DFT results

compound & space group & theory & result \\
\hline
Bi2IrTi6 & P-62m, #189 & r²SCAN & largest spin moment within a sphere 0.74 μB \\
MnFeCo2Ga4 & C2/m & r²SCAN & mean Bader basin volume (Mn) 11.5 Å³; mean Bader basin volume (Fe) 11.8 Å³; mean Bader basin volume (Co) 12.6 Å³; mean Bader basin volume (Ga) 13.5 Å³ \\